Task: estimate the r²SCAN+rVV10 with HSE06 band edges result for magnesium selenide (100) with a copper zinc germanium selenide (001) overlayer.
Answer: valence-band edge of Cu$_2$ZnGeSe$_4$ above that of MgSe 0.788 eV and conduction-band edge of Cu$_2$ZnGeSe$_4$ above that of MgSe -0.953 eV

Q: What does r²SCAN+rVV10 with HSE06 band edges give for Imma Zn2SnO4(101) [spinel (111)] on P-3m1 MgO2H2(0001)?
A: The valence-band edge of Zn$_2$SnO$_4$ above that of MgO$_2$H$_2$ is 1.27 eV and the conduction-band edge of Zn$_2$SnO$_4$ above that of MgO$_2$H$_2$ is -2.46 eV.

Q: What does r²SCAN+rVV10 with HSE06 band edges give for Pm-3m Ca3SnO(110) on Fm-3m Rb2O(110)?
A: The valence-band edge of Ca$_3$SnO above that of Rb$_2$O is 3.21 eV and the conduction-band edge of Ca$_3$SnO above that of Rb$_2$O is 0.708 eV.

Q: What does r²SCAN+rVV10 with HSE06 band edges give for F-43m CdTe(110) on P21/m V2O5(001)?
A: The valence-band edge of CdTe above that of V$_2$O$_5$ is 2.44 eV and the conduction-band edge of CdTe above that of V$_2$O$_5$ is 0.90 eV.

Task: estimate the r²SCAN+rVV10 with HSE06 band edges result for tetragonal barium titanate (110) with a RbSmO$_2$(10$\bar{1}$4) overlayer (remark: 4f levels left out).
Answer: valence-band edge of RbSmO$_2$ above that of BaTiO$_3$ 0.836 eV and conduction-band edge of RbSmO$_2$ above that of BaTiO$_3$ 2.44 eV

Q: What does r²SCAN+rVV10 with HSE06 band edges give for copper aluminum diselenide (110) with a BaSiN$_2$(010) overlayer?
A: The valence-band edge of BaSiN$_2$ above that of CuAlSe$_2$ is 1.27 eV and the conduction-band edge of BaSiN$_2$ above that of CuAlSe$_2$ is 3.10 eV.

Task: estimate the r²SCAN+rVV10 with HSE06 band edges result for tin dioxide (110) with a ScAl$_3$C$_3$(10$\bar{1}$4) overlayer.
Answer: valence-band edge of ScAl$_3$C$_3$ above that of SnO$_2$ 3.19 eV and conduction-band edge of ScAl$_3$C$_3$ above that of SnO$_2$ 1.07 eV

Q: What does r²SCAN+rVV10 with HSE06 band edges give for SrMg$_2$Bi$_2$(0001) with a Ba$_2$NF(01$\bar{1}$2) overlayer, lattice match 2?
A: The valence-band edge of Ba$_2$NF above that of SrMg$_2$Bi$_2$ is -0.445 eV and the conduction-band edge of Ba$_2$NF above that of SrMg$_2$Bi$_2$ is 0.829 eV.

Q: What does r²SCAN+rVV10 with HSE06 band edges give for strontium fluoride (110) with a HgCdO$_2$(11$\bar{1}$) overlayer?
A: The valence-band edge of HgCdO$_2$ above that of SrF$_2$ is 3.03 eV and the conduction-band edge of HgCdO$_2$ above that of SrF$_2$ is -4.20 eV.

Q: What does r²SCAN+rVV10 with HSE06 band edges give for P-4m2 Si3Ge(112) [diamond structure (110)] on Pnma La2TiO5(100), fit 2?
A: The valence-band edge of Si$_3$Ge above that of La$_2$TiO$_5$ is 3.87 eV and the conduction-band edge of Si$_3$Ge above that of La$_2$TiO$_5$ is -0.404 eV.

Q: What does r²SCAN+rVV10 with HSE06 band edges give for Ga$_2$AsP(100) [zincblende (110)] with a ScAl$_3$N$_4$(010) [wurtzite (11-20)] overlayer?
A: The valence-band edge of ScAl$_3$N$_4$ above that of Ga$_2$AsP is -1.77 eV and the conduction-band edge of ScAl$_3$N$_4$ above that of Ga$_2$AsP is 1.51 eV.

Task: estimate the r²SCAN+rVV10 with HSE06 band edges result for Fm-3m Ar(100) on I-42m Zr3GeO8(001).
Answer: valence-band edge of Ar above that of Zr$_3$GeO$_8$ -2.63 eV and conduction-band edge of Ar above that of Zr$_3$GeO$_8$ 2.06 eV

Task: estimate the r²SCAN+rVV10 with HSE06 band edges result for lithium cobalt oxide (0001) with a magnesium dititanate (001) overlayer.
Answer: valence-band edge of MgTi$_2$O$_5$ above that of LiCoO$_2$ -1.47 eV and conduction-band edge of MgTi$_2$O$_5$ above that of LiCoO$_2$ -1.27 eV

Task: estimate the r²SCAN+rVV10 with HSE06 band edges result for calcium chloride (110) with a dicalcium silicate (010) overlayer, lattice match 2.
Answer: valence-band edge of Ca$_2$SiO$_4$ above that of CaCl$_2$ 1.23 eV and conduction-band edge of Ca$_2$SiO$_4$ above that of CaCl$_2$ 0.119 eV

Q: What does r²SCAN+rVV10 with HSE06 band edges give for nickel tungstate (010) with a dicalcium stannide (100) overlayer?
A: The valence-band edge of Ca$_2$Sn above that of NiWO$_4$ is 3.81 eV and the conduction-band edge of Ca$_2$Sn above that of NiWO$_4$ is 0.30 eV.

Q: What does r²SCAN+rVV10 with HSE06 band edges give for InGaSb$_2$(100) [zincblende (110)] with a CdZnTe$_2$(100) [zincblende (110)] overlayer?
A: The valence-band edge of CdZnTe$_2$ above that of InGaSb$_2$ is -0.758 eV and the conduction-band edge of CdZnTe$_2$ above that of InGaSb$_2$ is 0.659 eV.

Q: What does r²SCAN+rVV10 with HSE06 band edges give for tellurium(10$\bar{1}$0) with a lead telluride (100) overlayer?
A: The valence-band edge of PbTe above that of Te is 0.0411 eV and the conduction-band edge of PbTe above that of Te is 0.0146 eV.

Q: What does r²SCAN+rVV10 with HSE06 band edges give for P-4m2 AlInAs2(001) [zincblende (100)] on I4/mmm Ba3In2O6(001)?
A: The valence-band edge of AlInAs$_2$ above that of Ba$_3$In$_2$O$_6$ is 1.99 eV and the conduction-band edge of AlInAs$_2$ above that of Ba$_3$In$_2$O$_6$ is 1.27 eV.

Q: What does r²SCAN+rVV10 with HSE06 band edges give for disilicon dinitride oxide (110) with a tantalum(V) nitride (001) overlayer?
A: The valence-band edge of Ta$_3$N$_5$ above that of Si$_2$N$_2$O is 1.13 eV and the conduction-band edge of Ta$_3$N$_5$ above that of Si$_2$N$_2$O is -3.28 eV.

Q: What does r²SCAN+rVV10 with HSE06 band edges give for titanium dioxide (100) (P4$_2$/mnm) with a cubic strontium zirconate (100) overlayer?
A: The valence-band edge of SrZrO$_3$ above that of TiO$_2$ is -0.56 eV and the conduction-band edge of SrZrO$_3$ above that of TiO$_2$ is 0.92 eV.

Q: What does r²SCAN+rVV10 with HSE06 band edges give for zirconium disulfide (0001) with a tin disulfide (0001) overlayer?
A: The valence-band edge of SnS$_2$ above that of ZrS$_2$ is -0.479 eV and the conduction-band edge of SnS$_2$ above that of ZrS$_2$ is 0.133 eV.

Q: What does r²SCAN+rVV10 with HSE06 band edges give for silver selenate (011) with a gallium antimonide (110) overlayer?
A: The valence-band edge of GaSb above that of Ag$_2$SeO$_4$ is 1.94 eV and the conduction-band edge of GaSb above that of Ag$_2$SeO$_4$ is 0.52 eV.

Q: What does r²SCAN+rVV10 with HSE06 band edges give for P21/c ZrO2(110) on C2/c LuNbO4(010)?
A: The valence-band edge of ZrO$_2$ above that of LuNbO$_4$ is 1.06 eV and the conduction-band edge of ZrO$_2$ above that of LuNbO$_4$ is 1.06 eV.

Task: estimate the r²SCAN+rVV10 with HSE06 band edges result for P31c Ge3N4(10-10) on Pm-3m SrTiO3(100).
Answer: valence-band edge of Ge$_3$N$_4$ above that of SrTiO$_3$ 1.53 eV and conduction-band edge of Ge$_3$N$_4$ above that of SrTiO$_3$ 2.02 eV

Task: estimate the r²SCAN+rVV10 with HSE06 band edges result for Sr$_3$SiO(100) with a zinc telluride (110) overlayer.
Answer: valence-band edge of ZnTe above that of Sr$_3$SiO -1.09 eV and conduction-band edge of ZnTe above that of Sr$_3$SiO 0.261 eV

Q: What does r²SCAN+rVV10 with HSE06 band edges give for bismuth oxyiodide (001) with a hexagonal boron nitride (0001) overlayer?
A: The valence-band edge of BN above that of BiOI is 0.24 eV.

Task: estimate the r²SCAN+rVV10 with HSE06 band edges result for Fm-3m SnF3(111) on Fm-3m Mg2Sn(111).
Answer: valence-band edge of SnF$_3$ above that of Mg$_2$Sn -3.84 eV and conduction-band edge of SnF$_3$ above that of Mg$_2$Sn 0.09 eV

Task: estimate the r²SCAN+rVV10 with HSE06 band edges result for aluminum fluoride (10$\bar{1}$1) with a magnesium titanate (0001) overlayer.
Answer: valence-band edge of MgTiO$_3$ above that of AlF$_3$ 4.23 eV and conduction-band edge of MgTiO$_3$ above that of AlF$_3$ -1.25 eV

Task: estimate the r²SCAN+rVV10 with HSE06 band edges result for InGaSb$_2$(100) [zincblende (110)] with a boron phosphate (100) overlayer.
Answer: valence-band edge of BPO$_4$ above that of InGaSb$_2$ -5.16 eV and conduction-band edge of BPO$_4$ above that of InGaSb$_2$ 4.36 eV

Task: estimate the r²SCAN+rVV10 with HSE06 band edges result for lanthanum rhodate (100) with a calcium titanate (001) overlayer.
Answer: valence-band edge of CaTiO$_3$ above that of LaRhO$_3$ -1.56 eV and conduction-band edge of CaTiO$_3$ above that of LaRhO$_3$ 0.222 eV

Task: estimate the r²SCAN+rVV10 with HSE06 band edges result for zinc selenide (110) with a lanthanum zirconate (110) overlayer.
Answer: valence-band edge of La$_2$Zr$_2$O$_7$ above that of ZnSe -1.95 eV and conduction-band edge of La$_2$Zr$_2$O$_7$ above that of ZnSe 1.25 eV

Task: estimate the r²SCAN+rVV10 with HSE06 band edges result for tungsten diselenide (0001) with a rubidium auride (110) overlayer.
Answer: valence-band edge of RbAu above that of WSe$_2$ 1.56 eV and conduction-band edge of RbAu above that of WSe$_2$ 0.330 eV